Calculated properties

According to DFT (r2SCAN), the (0001) surface of BiZnO3 (R3) has a surface energy of 0.55 J/m².
According to DFT (r2SCAN), Sr3Ta2TiO9 (P-3m1) has a formation energy of -3.28 eV per atom.
According to DFT (r2SCAN), ScPtAu2 (P4mm) has an interband ε2 (3 eV) of 18 and an interband ε2 (5 eV) of 10.
At the r2SCAN+D4 level, an ultrathin sheet of Po₂Bi₂S (two layers, parallel, Po over Bi) shows a binding energy of the two layers of 0.266 J/m².